Computed values

Tb2FeGa8 (P4/mmm); r2SCAN meta-GGA; total magnetization excluding 4f moments 0.00 μB per formula unit
ScInSb2Te6 (R3m); r2SCAN+rVV10 (remark: without LO-TO splitting); highest Γ-point phonon frequency 234 cm^-1
FeNiP4 (P2/m); r2SCAN meta-GGA; ρ × λ (worst axis) 154 ×10⁻¹⁶ Ω m²
Sc2SeS2 (Immm); r2SCAN meta-GGA; crystallographic density D_x 3.39 g/cc; E_hull (compound itself excluded from the hull) 13 meV/atom; cohesive energy E_c 5.41 eV/atom